Simulation summary

Calculations on AgBC4P4 in P-43m with PBEsol yield a unit cell volume (Z = 1) of 267.2 Å³ and a volume per atom of 26.72 Å³. With r2SCAN, we obtain for AuCu2SiS4 in I-42m a volume of the conventional unit cell of 296.5 Å³ and a number of atoms in the cell of 16. Calculations on CoPd2IrGe8 in C2, No. 5 with LDA yield a cell volume V of 380.2 Å³ and a number of formula units Z of 2. With AM05, we obtain for RhGa3 in P4_2/mnm, No. 136 a cell volume (Z = 4) of 272.6 Å³. With N12, we obtain for NiAuCu2 in R3m, No. 160 a unit cell volume (hexagonal axes, 12 atoms) of 156.6 Å³. With r2SCAN+U, we obtain for Fe5Cr(PO4)6 in R3 a volume of the conventional unit cell (hexagonal axes, Z = 3) of 1275 Å³. Calculations on YAgAl in P-62m, No. 189 with PBEsol yield a unit cell volume of 185.9 Å³ and a number of formula units Z of 3. Calculations on Y4CoRh5Sn4 in Pm, No. 6 with PBEsol yield a unit cell volume (14 atoms) of 271.5 Å³ and a volume per atom of 19.39 Å³. With r2SCAN+rVV10, we obtain for ZrCu4Ga in F-43m, No. 216 a unit cell volume (24 atoms) of 326.0 Å³. With rev-vdW-DF2, we obtain for Si5C7 in Amm2 a conventional cell volume (24 atoms) of 317.5 Å³. With r2SCAN, we obtain for CdGeTeO6 in P312 a conventional cell volume of 107.7 Å³ and a number of atoms in the cell of 9. With PBE+D3(BJ), we obtain for SbVSe4 in P6_3/mmc, No. 194 a unit cell volume (Z = 2) of 264.2 Å³. With PBE+D3, we obtain for AuCu3-type LaBi3 a cell volume V (4 atoms) of 125.0 Å³. With r2SCAN+rVV10, we obtain for Cd2I3 in P-3m1, No. 164 a cell volume V (10 atoms) of 363.3 Å³. Calculations on Li2CoTeO6 in R-3 with r2SCAN+U yield a unit cell volume (hexagonal axes, Z = 3) of 279.0 Å³. With PBEsol, we obtain for SrMgAuAg in R3m, No. 160 a volume of the unit cell (hexagonal axes) of 295.5 Å³ and a number of formula units Z of 3.